Calculated properties

At the r2SCAN meta-GGA level, Rb₂Pa(PO₄)₂ (space group P3̄, #147) shows a valence band edge splitting ΔE_v between spin channels of 3.58 eV and a CBM offset between the two spin channels of 0.23 eV.
At the r2SCAN+U level, Cr₂Ti₃Sb(PO₄)₆ (space group P1, #1) shows a valence band edge splitting ΔE_v between spin channels of 0.01 eV and a CBM offset between the two spin channels of 0.02 eV.
At the r2SCAN+U level, CuZnPdF₆ (space group C2/c, #15) shows a valence band edge splitting ΔE_v between spin channels of 0.59 eV and a CBM offset between the two spin channels of 0.25 eV.
At the r2SCAN+U level, CsLiNpBr₆ (space group P3̄1c, #163) shows a valence band edge splitting ΔE_v between spin channels of 0.15 eV and a CBM offset between the two spin channels of 0.80 eV.
At the r2SCAN+U+rVV10 level, RbAgMoCl6 (space group P312) shows a valence band edge splitting ΔE_v between spin channels of 0.20 eV and a CBM offset between the two spin channels of 1.74 eV.
At the r2SCAN+U level, K₂Li₂NpO₄ (space group C2/m, #12) shows a valence band edge splitting ΔE_v between spin channels of 1.80 eV and a CBM offset between the two spin channels of 0.37 eV.
At the r2SCAN+U+rVV10 level, KDyVCl₆ (space group P3̄1c, #163) shows a valence band edge splitting ΔE_v between spin channels of 2.42 eV and a CBM offset between the two spin channels of 0.04 eV.
According to r2SCAN+U, Cs3PuO4(OH)2·H2O (space group P21/c) has a valence band edge splitting ΔE_v between spin channels of 0.24 eV and a CBM offset between the two spin channels of 0.09 eV.
According to r2SCAN meta-GGA, EuP₅O₁₄ (space group P2₁/c, #14) has a valence band edge splitting ΔE_v between spin channels of 0.08 eV and a CBM offset between the two spin channels of 3.80 eV.
At the r2SCAN+rVV10 level, CsPuGeSe3 (space group P21/m) shows a valence band edge splitting ΔE_v between spin channels of 0.71 eV and a CBM offset between the two spin channels of 0.02 eV.
According to r2SCAN+U, MnNb₃O₈ (space group Cm, #8) has a valence band edge splitting ΔE_v between spin channels of 1.97 eV and a CBM offset between the two spin channels of 0.07 eV.
At the r2SCAN meta-GGA level, CsRbOsF₆ (space group P312, #149) shows a valence band edge splitting ΔE_v between spin channels of 0.61 eV and a CBM offset between the two spin channels of 2.15 eV.